1. MAB phase Mn2AlB2 [Cmmm], at 300 K: r2SCAN third- to second-order force ratio F3/F2 in percent at classical thermal displacements 14, four-phonon percentage of the total scattering rate of heat-carrying phonons 4, percentage of κ_lat carried by phonon coherences 0.00
2. ordered Mg0.75Hg0.25O [Pmn2_1], at a temperature of 600 K: r2SCAN third- to second-order force ratio F3/F2 in percent at classical thermal displacements 30, four-phonon percentage of the total scattering rate of heat-carrying phonons 22, percentage of κ_lat carried by phonon coherences 11
3. CoMgO12P4 [C2/c], at a temperature of 600 K: r²SCAN+U third- to second-order force ratio F3/F2 in percent at classical thermal displacements 18
4. spinel cadmium indate, at a temperature of 300 K: r2SCAN third- to second-order force ratio F3/F2 in percent at classical thermal displacements 18, four-phonon percentage of the total scattering rate of heat-carrying phonons 5, percentage of κ_lat carried by phonon coherences 3
5. GaInO6W [P-31c], at a temperature of 600 K: r2SCAN third- to second-order force ratio F3/F2 in percent at classical thermal displacements 21, four-phonon percentage of the total scattering rate of heat-carrying phonons 8, percentage of κ_lat carried by phonon coherences 21
6. Mn2HfTe4 [C2/m], at 600 K: r²SCAN+rVV10 third- to second-order force ratio F3/F2 in percent at classical thermal displacements 29, four-phonon percentage of the total scattering rate of heat-carrying phonons 22, percentage of κ_lat carried by phonon coherences 20
7. Dy3GaS6 [Cmc2_1], at a temperature of 300 K: r2SCAN third- to second-order force ratio F3/F2 in percent at classical thermal displacements 18, four-phonon percentage of the total scattering rate of heat-carrying phonons 5, percentage of κ_lat carried by phonon coherences 6
8. Ba6PdS5 [C2/m], at a temperature of 300 K: r²SCAN+rVV10 third- to second-order force ratio F3/F2 in percent at classical thermal displacements 20, four-phonon percentage of the total scattering rate of heat-carrying phonons 7
9. zinc antimonate [P4_2/mnm], at a temperature of 300 K: r2SCAN third- to second-order force ratio F3/F2 in percent at classical thermal displacements 13, four-phonon percentage of the total scattering rate of heat-carrying phonons 6, percentage of κ_lat carried by phonon coherences 2
10. alpha-bismuth tantalate, at a temperature of 600 K: r2SCAN third- to second-order force ratio F3/F2 in percent at classical thermal displacements 19, four-phonon percentage of the total scattering rate of heat-carrying phonons 18, percentage of κ_lat carried by phonon coherences 37
11. Ba7Zr(BO3)6 [R-3], at 300 K: r2SCAN third- to second-order force ratio F3/F2 in percent at classical thermal displacements 14, four-phonon percentage of the total scattering rate of heat-carrying phonons 16, percentage of κ_lat carried by phonon coherences 33
12. La2O11Ti4 [C2/c], at a temperature of 300 K: r2SCAN third- to second-order force ratio F3/F2 in percent at classical thermal displacements 14, four-phonon percentage of the total scattering rate of heat-carrying phonons 9, percentage of κ_lat carried by phonon coherences 26
13. ordered BaSe0.25S0.75 [P2/m], at a temperature of 600 K: r²SCAN+rVV10 third- to second-order force ratio F3/F2 in percent at classical thermal displacements 27, four-phonon percentage of the total scattering rate of heat-carrying phonons 11, percentage of κ_lat carried by phonon coherences 9
14. Li4Sr3Ge2N6 [C2/m], at 300 K: r2SCAN third- to second-order force ratio F3/F2 in percent at classical thermal displacements 18, four-phonon percentage of the total scattering rate of heat-carrying phonons 11, percentage of κ_lat carried by phonon coherences 15
15. CaGaLiN2 [P2_1/c], at a temperature of 300 K: r2SCAN third- to second-order force ratio F3/F2 in percent at classical thermal displacements 16, four-phonon percentage of the total scattering rate of heat-carrying phonons 4, percentage of κ_lat carried by phonon coherences 5
16. FeRuO4 [I41md], at 300 K: r²SCAN+U third- to second-order force ratio F3/F2 in percent at classical thermal displacements 15, four-phonon percentage of the total scattering rate of heat-carrying phonons 4, percentage of κ_lat carried by phonon coherences 3